We ran r2SCAN on Nb3Fe8In (P3m1) and found that its C11 is 277 GPa, its C12 is 96.3 GPa, its C13 is 84.1 GPa, its C33 is 286 GPa, its C44 is 68.3 GPa and its C14 is 3.8 GPa.